| Compound | Symmetry | Functional | Result | experiment |
|---|---|---|---|---|
| BaNi2Ga3 | Cmcm, no. 63 | r2SCAN meta-GGA | formation energy relative to the convex hull 0.0 meV per atom; cohesive energy (E_coh) 3.79 eV per atom; density of states at the Fermi level 0.47 per eV per atom; bare linear specific-heat coefficient γb 6.66 mJ/(mol K²); mass density 7.26 g/cc | - |
| L12 MnPt3 | Pm-3m | r2SCAN meta-GGA | formation energy relative to the convex hull 0.0 meV per atom; cohesive energy (E_coh) 5.58 eV per atom; density of states at the Fermi level 0.72 per eV per atom; bare linear specific-heat coefficient γb 6.80 mJ/(mol K²); mass density 17.8 g/cc; formation energy with SOC -0.492 eV per atom | - |
| Ca4Ni2Zn3 | C2/m | r2SCAN meta-GGA | formation energy relative to the convex hull 13 meV per atom; cohesive energy (E_coh) 2.66 eV per atom; density of states at the Fermi level 0.51 per eV per atom; bare linear specific-heat coefficient γb 10.80 mJ/(mol K²); mass density 3.89 g/cc | - |
| Ru2PdGa3 | Cmmm, no. 65 | r2SCAN meta-GGA | formation energy relative to the convex hull 0.0 meV per atom; cohesive energy (E_coh) 4.70 eV per atom; density of states at the Fermi level 0.20 per eV per atom; bare linear specific-heat coefficient γb 2.88 mJ/(mol K²); mass density 10.45 g/cc | - |
| KSr2TcO5 | Immm, no. 71 | r2SCAN meta-GGA | formation energy relative to the convex hull 42 meV per atom; cohesive energy (E_coh) 5.13 eV per atom; density of states at the Fermi level 0.30 per eV per atom; bare linear specific-heat coefficient γb 6.30 mJ/(mol K²); mass density 4.77 g/cc | - |
| Zr2Ti5Co2Rh | P4/mbm, no. 127 | r2SCAN meta-GGA | formation energy relative to the convex hull 57 meV per atom; cohesive energy (E_coh) 5.30 eV per atom; density of states at the Fermi level 0.91 per eV per atom; bare linear specific-heat coefficient γb 21.4 mJ/(mol K²); mass density 6.52 g/cc | - |
| AgSn2Se4 | Fd-3m | r²SCAN+rVV10 | formation energy relative to the convex hull 52 meV per atom; cohesive energy (E_coh) 3.33 eV per atom; density of states at the Fermi level 0.44 per eV per atom; bare linear specific-heat coefficient γb 7.28 mJ/(mol K²); mass density 5.97 g/cc; formation energy with SOC -0.336 eV per atom | - |
| ScHf2Pd3 | Imma | r2SCAN meta-GGA | formation energy relative to the convex hull 55 meV per atom; cohesive energy (E_coh) 5.55 eV per atom; density of states at the Fermi level 0.80 per eV per atom; bare linear specific-heat coefficient γb 11.28 mJ/(mol K²); mass density 10.91 g/cc; formation energy with SOC -0.706 eV per atom | - |
| LaNiZnGa2 | Imm2, no. 44 | r2SCAN meta-GGA | formation energy relative to the convex hull 47 meV per atom; cohesive energy (E_coh) 3.69 eV per atom; density of states at the Fermi level 0.55 per eV per atom; bare linear specific-heat coefficient γb 6.50 mJ/(mol K²); mass density 7.19 g/cc | - |
| Hf2Ni2Cu | P4/mbm, no. 127 | r2SCAN meta-GGA | formation energy relative to the convex hull 69 meV per atom; cohesive energy (E_coh) 5.54 eV per atom; density of states at the Fermi level 0.63 per eV per atom; bare linear specific-heat coefficient γb 7.40 mJ/(mol K²); mass density 11.72 g/cc; formation energy with SOC -0.363 eV per atom | - |
| Ba2MgAu4Ge3 | P-4m2 | r2SCAN meta-GGA | formation energy relative to the convex hull 41 meV per atom; cohesive energy (E_coh) 3.69 eV per atom; density of states at the Fermi level 0.37 per eV per atom; bare linear specific-heat coefficient γb 8.8 mJ/(mol K²); mass density 9.39 g/cc; formation energy with SOC -0.592 eV per atom | - |
| Th2SbN2 | I4/mmm, no. 139 | r2SCAN meta-GGA | formation energy relative to the convex hull 0.0 meV per atom; cohesive energy (E_coh) 6.55 eV per atom; density of states at the Fermi level 0.18 per eV per atom; bare linear specific-heat coefficient γb 2.05 mJ/(mol K²); mass density 8.94 g/cc; formation energy with SOC -1.756 eV per atom | density = 9.17 g/cm³ ((Na0.25Bi0.75)2O2Cl type, X-ray density) |